Computed values

Compound  Symmetry  System  Method  Remark  Result
orthorhombic Sc$_{3}$GeN  Cmcm, no. 63  -  r2SCAN  -  mean Bader basin volume (Sc) 12.0 Å³; mean Bader basin volume (Ge) 31.2 Å³; mean Bader basin volume (N) 15.0 Å³
Fddd Sc2Te3(001) on F-43m ZnTe(110)  -  -  r2SCAN+rVV10 with HSE06 band edges  -  valence offset (film less substrate) 0.45 eV; conduction offset (film less substrate) -1.26 eV
trigonal Ba$_{3}$Mn$_{2}$FeO$_{9}$  P3m1, no. 156  biaxially strained by +1.5% in the (0001) plane, cell otherwise fixed  PBEsol+DMFT  -  largest lasting moment of a d shell in the paramagnet 3.872 μB; largest instantaneous moment of a d shell 4.015 μB
SrZn2O3  Immm  -  r2SCAN  -  shear modulus 61 GPa; Young's modulus 158 GPa
Pd2CuZn3Ga3  P-62m  -  r2SCAN  -  resistivity times mean free path along worst axis 17.8 ×10⁻¹⁶ Ω m²
triclinic ZnGa$_{2}$TeSe$_{3}$  P1, no. 1  electron carriers  r2SCAN+SOC  -  Seebeck coefficient at 600 K (doping 1e+18 per cm³) -429 μV/K; Seebeck coefficient at 600 K (doping 1e+19 per cm³) -244 μV/K; Seebeck coefficient at 600 K (doping 1e+20 per cm³) -108 μV/K
trigonal K$_{2}$CoAgH$_{6}$  P$\bar{3}$m1, no. 164  -  r2SCAN  -  formation energy -0.21 eV per atom
SrHf4(AsO4)6  R-3  -  r2SCAN  -  highest polar longitudinal frequency 1033 cm-1
La2YInC  P4/mmm  -  r2SCAN  -  field gradient Vzz (La) -30.1 ×10²¹ V/m²; field gradient's asymmetry (La) 0.10; quadrupole coupling size (La) 150 MHz; highest NQR line (La) 32.1 MHz; field gradient Vzz (Y) -23.8 ×10²¹ V/m²; field gradient's asymmetry (Y) 0.00
PdAu2  C2/m  -  r2SCAN  -  field gradient Vzz (Pd) 0.40 ×10²¹ V/m²; quadrupole coupling size (Pd) 6.41 MHz; highest NQR line (Pd) 1.90 MHz
monoclinic CsNaCdO$_{2}$  C2/m, no. 12  -  MACE-MPA-0 (machine-learned potential)  -  lowest optical phonon at the zone centre (negative if imaginary) 37.72 cm⁻¹
orthorhombic Rh$_{5}$PtAl$_{6}$  Cmmm, no. 65  -  r2SCAN  -  lattice constant a 4.136 Å; lattice constant b 12.40 Å; lattice constant c 6.279 Å
glassy Ti$_{15.5}$Ta$_{7.3}$Ge$_{6.3}$Nb$_{2.5}$O$_{68.3}$  -  -  r2SCAN+rVV10  a learned potential made the glass; this method failed its lab check; its conductivities tend to be low  Allen-Feldman thermal conductivity (600 K) 0.994 W/(m K)
Ti2Pd2Au  Cmcm  -  r2SCAN  -  mean Bader charge (Ti) 1.54 e; mean Bader charge (Pd) -0.85 e; mean Bader charge (Au) -1.37 e
rhombohedral Cr$_{6}$CN$_{3}$  R3, no. 146  -  r2SCAN  -  net magnetic moment 0.00 μB per atom
alpha-molybdenum(II) chloride  -  -  r2SCAN+U+rVV10  -  hole density of states mass 11 m_e; effective density of valence states at 300 K 9.3e+20 per cm³; distance to the next valence band 0.00 eV
monoclinic Al$_{20}$AsN$_{19}$  Pm, no. 6  $\mathrm{v_{N}}^{0}$ center  r2SCAN  unsure  change of the net moment by a vacancy 0.00 μB
Hf5Sn2C3  R-3m  -  r2SCAN  -  density 11.84 g/cm³; energy above competing phases -1 meV/atom; cohesive energy 7.06 eV/atom; states at Fermi level 0.25 per eV per atom
Tm2Te4O11  C2/c  -  r2SCAN  -  mean electron effective mass 2.40 electron masses
orthorhombic Cd$_{3}$S$_{2}$Se  Cmc2$_{1}$, no. 36  -  PBEsol  doubtful  mean electronic relative permittivity 6.736; long-wavelength refractive index (mean over directions) 2.595
CaY2InO  P4/mmm  -  r2SCAN  -  resistivity from phonons at 300 K (in the basal plane) 25.90 μΩ cm; resistivity from phonons at 300 K (along c) 38.90 μΩ cm; electron-phonon coupling constant λ 0.209; electrons' mean free path at 300 K 9.033 nm
In3PSb2  Imm2  -  PET-OMat-S (machine-learned potential)  without LO-TO splitting  highest zone-center phonon frequency 285 cm⁻¹
rhombohedral Sr$_{2}$LaMg$_{2}$In$_{2}$  R$\bar{3}$m, no. 166  -  r2SCAN  -  width of hyperbolic range 0.00 eV; mean interband ε2 from 800 to 2500 nm 30
beta-hafnium molybdate  C2/c, no. 15  +1% (001) biaxial strain  DD-r2SCANH+SOC  -  theoretical smallest direct gap 5.431 eV